Computed values

As4 Co3 Rh1 (Pm, monoclinic) / r2SCAN / shortest Co–As distance: 2.28 Å / shortest Rh–As distance: 2.38 Å
MgMn4Ta4Nb4O24 (P2) / r2SCAN+U / shortest Nb–O distance: 1.80 Å / shortest Ta–O distance: 1.82 Å / shortest Mg–O distance: 2.02 Å / shortest Mn–O distance: 2.13 Å
Sr3SbCl3 (Pm-3m) / r2SCAN+rVV10 / shortest Sr–Cl distance: 3.12 Å / shortest Sr–Sb distance: 3.12 Å
P4 W1 (C2/c, monoclinic) / r2SCAN / distance between nearest phosphorus atoms: 2.20 Å / shortest W–P distance: 2.39 Å
LiV2B6 (P6/mmm) / r2SCAN / distance between nearest boron atoms: 1.72 Å / shortest Li–B distance: 2.30 Å / shortest V–B distance: 2.30 Å
La2 Pd9 Zr1 (P4/mmm, tetragonal) / r2SCAN / distance between nearest palladium atoms: 2.80 Å / shortest Zr–Pd distance: 2.80 Å / shortest La–Pd distance: 2.92 Å
Li3 S6 Sc2 U1 (C2/m, monoclinic) / r2SCAN / shortest Li–S distance: 2.57 Å / shortest Sc–S distance: 2.61 Å / shortest U–S distance: 2.75 Å
Sr2MgZn3In4 (P-4m2) / r2SCAN / shortest Zn–In distance: 2.66 Å / shortest Mg–In distance: 2.82 Å / shortest Sr–Zn distance: 3.45 Å